Simulation summary

rhombohedral Mn1 Rh3 Zn3 [R-3m]; r2SCAN; ε′(633 nm): -0.16; imaginary part of the dielectric constant at a wavelength of 633 nm: 24
47.1Ta2O5·52.9BaO glass; r2SCAN+rVV10 (remark: a learned potential made the glass); density d: 6.88 g/cm3
Si63C37 glass (density 2.449 g/cm³); r2SCAN with HSE06's shift (remark: a learned potential made the glass; this method failed a lab check: refractive index); n at 633 nm: 3.081
MnNiAl [P63/mmc]; r2SCAN; shear modulus of elasticity: 68 GPa; tensile modulus: 175 GPa
rhombohedral Ge4 N3 P5 [R3]; r2SCAN; N(E) within ~0.4 eV of E_F: 0.170 states/eV per atom
BaCaAsBr [R-3m]; PBEsol; incompressibility: 32 GPa
orthorhombic ordered RbBr0.75I0.25 [Cmmm]; AM05; formation enthalpy: -1.9 eV atom⁻¹
monoclinic N2 O3 Ti3 [Cm], O(i) defect, at the chemical potentials of the host's decomposition phases; r2SCAN with HSE06 band edges; energy of formation for net charge +4 with the electron chemical potential at the VBM: -5.20 eV; energy of formation for net charge -2 with the electron chemical potential at the VBM: 6.36 eV
Ba2B2O5 [P21/c]; HSE06; calculated bandgap: 5.7 eV
rhombohedral In1 La1 Te2 [R3m]; HSE06; calculated smallest direct band-gap energy E_g,dir: 1.86 eV; calculated band gap including spin-orbit coupling: 0.70 eV; calculated lowest direct bandgap including spin-orbit interaction: 1.75 eV
beta-indium monoselenide; a model fitted to full electron-phonon transport (PBEsol, on bands fitted to HSE06's); maximum n-type power factor (direction-averaged, from a model fitted to full matrix elements): 8.6 μW/(cm K²)
monoclinic ordered Hg0.5Zn0.5Se [Cm], holes; HSE06+SOC; Seebeck coefficient S at T = 900 K and doping concentration 1e+18 cm⁻³: 579 uV/K; Seebeck coefficient S at T = 900 K and doping concentration 1e+19 cm⁻³: 444 uV/K; Seebeck coefficient S at T = 900 K and doping concentration 1e+20 cm⁻³: 260 uV/K; Seebeck coefficient S at T = 900 K and doping concentration 1e+21 cm⁻³: 114 uV/K
MnWO3F2 [Cmcm]; r2SCAN+U; mean Mn Bader volume: 10.4 Å^3; mean W Bader volume: 9.0 Å^3; mean O Bader volume: 15.6 Å^3; mean F Bader volume: 13.4 Å^3
C3H15Mo3N3S4 [P-1]; r2SCAN+rVV10; mean N Bader volume: 12.4 Å^3; mean H Bader volume: 5.5 Å^3; mean Mo Bader volume: 12.9 Å^3; mean C Bader volume: 9.3 Å^3; mean S Bader volume: 28.7 Å^3
monoclinic Cs1 Se8 Tl2 U3 [Cm]; r2SCAN+rVV10; total spin magnetization with SOC: 4.71 μB per formula unit
rhombohedral Au1 Ni1 Y1 Zn1 [R3m]; SevenNet-l3i5 (machine-learned potential); lowest zone-center optical phonon frequency (negative if imaginary): 94.82 cm⁻¹